Within r²SCAN+rVV10, CdCl5CsSn (C2/c) is found to have an electrons per atom (filled shells, Cs 5p) of 6.0, a band centre from the valence band top (filled shells, Cs 5p) of -7.42 eV, an electrons per atom (filled shells, Cd 4d) of 10, a band centre from the valence band top (filled shells, Cd 4d) of -8.22 eV, an electrons per atom (filled shells, Sn 5s) of 1.9 and a band centre from the valence band top (filled shells, Sn 5s) of -4.73 eV.
Within r²SCAN+U, Ra2NiTe3O12 (R-3m) is found to have an electrons per atom (filled shells, Ni 3d) of 8.2, a band centre from the valence band top (filled shells, Ni 3d) of -2.00 eV, an electrons per atom (filled shells, Te 5s) of 0.7, a band centre from the valence band top (filled shells, Te 5s) of -10.15 eV, an electrons per atom (filled shells, Te 5p) of 1.3 and a band centre from the valence band top (filled shells, Te 5p) of -6.23 eV.
Within r2SCAN, Bi3O6Y (R-3) is found to have an electrons per atom (filled shells, Y 4d) of 1.2, a band centre from the valence band top (filled shells, Y 4d) of -2.97 eV, an electrons per atom (filled shells, Bi 6s) of 1.7, a band centre from the valence band top (filled shells, Bi 6s) of -8.19 eV, an electrons per atom (filled shells, Bi 6p) of 1.4 and a band centre from the valence band top (filled shells, Bi 6p) of -3.46 eV.
BClEu2N2 (R-3m) was studied in r2SCAN, where its electrons per atom (filled shells, N 2p) equals 4.1, its band centre from the Fermi level (filled shells, N 2p) equals -4.88 eV, its electrons per atom (filled shells, Cl 3p) equals 5.4 and its band centre from the Fermi level (filled shells, Cl 3p) equals -6.81 eV.
Within r2SCAN, PdRh2Te4 (C2/m) is found to have an electrons per atom (filled shells, Pd 4d) of 9.3, a band centre from the Fermi level (filled shells, Pd 4d) of -3.21 eV, an electrons per atom (filled shells, Rh 4d) of 8.4, a band centre from the Fermi level (filled shells, Rh 4d) of -2.72 eV, an electrons per atom (filled shells, Te 5s) of 1.8 and a band centre from the Fermi level (filled shells, Te 5s) of -11.95 eV.
Ac2O7Ti2 (Cmc2_1) was studied in r2SCAN, where its electrons per atom (filled shells, Ac 6d) equals 1.0, its band centre from the valence band top (filled shells, Ac 6d) equals -2.50 eV, its electrons per atom (filled shells, Ac 5f) equals 0.4, its band centre from the valence band top (filled shells, Ac 5f) equals -1.82 eV, its electrons per atom (filled shells, Ti 3d) equals 2.0 and its band centre from the valence band top (filled shells, Ti 3d) equals -2.75 eV.
La2N3Ru (Immm) was studied in r2SCAN, where its electrons per atom (filled shells, La 5d) equals 1.4, its band centre from the Fermi level (filled shells, La 5d) equals -2.61 eV, its electrons per atom (filled shells, La 4f) equals 0.2, its band centre from the Fermi level (filled shells, La 4f) equals -1.81 eV, its electrons per atom (filled shells, Ru 4d) equals 6.3 and its band centre from the Fermi level (filled shells, Ru 4d) equals -3.11 eV.
C21H14BrFO2S (P-1) was studied in r²SCAN+rVV10, where its electrons per atom (filled shells, C 2p) equals 2.8, its band centre from the valence band top (filled shells, C 2p) equals -5.16 eV, its electrons per atom (filled shells, H 1s) equals 0.7, its band centre from the valence band top (filled shells, H 1s) equals -5.98 eV, its electrons per atom (filled shells, O 2p) equals 4.4 and its band centre from the valence band top (filled shells, O 2p) equals -4.33 eV.
Within r2SCAN, yttrium oxyorthogermanate (P2_1/c) is found to have an electrons per atom (filled shells, Y 4d) of 1.1, a band centre from the valence band top (filled shells, Y 4d) of -2.31 eV, an electrons per atom (filled shells, Ge 4s) of 0.5, a band centre from the valence band top (filled shells, Ge 4s) of -6.45 eV, an electrons per atom (filled shells, Ge 4p) of 1.0 and a band centre from the valence band top (filled shells, Ge 4p) of -3.64 eV.
Within r2SCAN, Ca3Cu4O11Ra2Tl (Pmm2) is found to have an electrons per atom (filled shells, O 2p) of 5.2 and a band centre from the Fermi level (filled shells, O 2p) of -2.37 eV.
Within r2SCAN, BiOF (Pbcm) is found to have an electrons per atom (filled shells, F 2p) of 5.7 and a band centre from the valence band top (filled shells, F 2p) of -2.64 eV.
H4LiN2Rb (Pnma) was studied in r²SCAN+rVV10, where its electrons per atom (filled shells, Rb 4p) equals 6.0, its band centre from the valence band top (filled shells, Rb 4p) equals -10.42 eV, its electrons per atom (filled shells, N 2p) equals 4.5, its band centre from the valence band top (filled shells, N 2p) equals -2.52 eV, its electrons per atom (filled shells, H 1s) equals 0.4 and its band centre from the valence band top (filled shells, H 1s) equals -5.60 eV.
In3Y3Zn (C2/m) was studied in r2SCAN, where its electrons per atom (filled shells, In 5p) equals 2.6 and its band centre from the Fermi level (filled shells, In 5p) equals -2.03 eV.
C12H8CdCl2N2 (C2/c) was studied in r²SCAN+rVV10, where its electrons per atom (filled shells, C 2p) equals 2.8, its band centre from the valence band top (filled shells, C 2p) equals -4.82 eV, its electrons per atom (filled shells, Cl 3p) equals 5.7 and its band centre from the valence band top (filled shells, Cl 3p) equals -1.21 eV.
Within r²SCAN+rVV10, P6Pa2PuSr3 (C2/m) is found to have an electrons per atom (filled shells, Pa 6d) of 3.0, an electrons per atom (filled shells, Pa 5f) of 1.6, a band centre from the Fermi level (filled shells, Pa 5f) of -1.84 eV, an electrons per atom (filled shells, Pu 6d) of 2.3, an electrons per atom (filled shells, Pu 5f) of 5.3 and a band centre from the Fermi level (filled shells, Pu 5f) of -1.22 eV.
Within r²SCAN+rVV10, Ce3Cs3S8Sn (R-3m) is found to have an electrons per atom (filled shells, Cs 5p) of 6.0, a band centre from the Fermi level (filled shells, Cs 5p) of -9.17 eV, an electrons per atom (filled shells, Ce 5d) of 1.8, an electrons per atom (filled shells, Ce 4f) of 1.0 and an electrons per atom (filled shells, Sn 5s) of 1.4.